DFT results

formula & symmetry & method & result \\
\hline
Tb2FeSi2 & C2/m & PBE & cell volume 382.4 Å³; number of formula units Z 4 \\
orthorhombic barium thiosilicate & Pnma, no. 62 & r2SCAN+rVV10 & cell volume 726.0 Å³; number of atoms in the cell 28 \\
FeCoAl2 & I4/mmm & r²SCAN & cell volume (Z = 2) 95.28 Å³; volume per atom 11.91 Å³ \\
Cs3KAg4O4 & P1 & PBEsol & cell volume 337.9 Å³; number of atoms in the cell 12; volume per atom 28.16 Å³ \\
half-Heusler ScNiSb & - & r²SCAN & cell volume 225.3 Å³; number of atoms in the cell 12 \\
orthorhombic Rh2Sn & Pnma, no. 62 & PBEsol & cell volume 185.9 Å³; number of atoms in the cell 12 \\
orthorhombic Hf5In3 & Cmmm, no. 65 & PET-OMAD-S (machine-learned potential) & cell volume (16 atoms) 337.3 Å³; volume per atom 21.08 Å³ \\
orthorhombic GaTiO3 & Pnnm, no. 58 & r2SCAN+U & cell volume 243.8 Å³; number of formula units Z 4 \\
rhombohedral LaNiO3 & - & MACE-MPA-0 (machine-learned potential) & cell volume (hexagonal axes, 30 atoms) 356.3 Å³ \\
Ta4Rh5In & P4/mmm & r²SCAN & cell volume 157.8 Å³; number of atoms in the cell 10 \\
VZnC & I4/mmm & r²SCAN & cell volume (12 atoms) 143.5 Å³; volume per atom 11.96 Å³ \\
Ir6Sn3B2Sb2 & P-62m & r²SCAN & cell volume (Z = 1) 216.8 Å³ \\
CsAs2F7 & Fmm2 & r²SCAN & cell volume (Z = 4) 743.2 Å³ \\
tetragonal Na4CaTe2Cl2 & I4/mmm, no. 139 & PBE & cell volume (18 atoms) 515.6 Å³ \\
TiNbTe4 & C2/m & r2SCAN+D4 & cell volume (Z = 2) 331.6 Å³ \\
Sc4Ni2RuIn & R-3m & r²SCAN & cell volume (hexagonal axes) 422.2 Å³; number of atoms in the cell 24; volume per atom 17.59 Å³ \\
tetragonal La4Pd5In & P4/mmm, no. 123 & HSE06 & cell volume 234.5 Å³; number of atoms in the cell 10 \\
rhombohedral Cr7Tc & R-3m, no. 166 & r²SCAN & cell volume (hexagonal axes) 619.2 Å³; number of atoms in the cell 48 \\
hexagonal Hf5NiSb3 & P6_3/mcm, no. 193 & r²SCAN & cell volume (Z = 2) 359.3 Å³ \\
monoclinic BaCuBe2F8 & C2/m, no. 12 & r²SCAN & cell volume (Z = 2) 319.0 Å³ \\
orthorhombic Nb2AuB & Cmcm, no. 63 & r²SCAN & cell volume 232.6 Å³; number of formula units Z 4; volume per atom 14.54 Å³ \\
trigonal ZrSi4C5 & P3m1, no. 156 & GFN1-xTB (tight binding) & cell volume 123.7 Å³; number of atoms in the cell 10; volume per atom 12.37 Å³ \\
cubic Sc2Ni2Se7 & Fd-3m, no. 227 & PBEsol & cell volume 1746 Å³; number of atoms in the cell 88 \\
trigonal molybdenum(VI) oxide & P31c, no. 159 & HSE06 & cell volume 202.6 Å³; number of formula units Z 4 \\